Calculations on Ca₂CoIr₂ (Immm) with r²SCAN yield a maximum spin moment within an atomic sphere of 1.92 μB.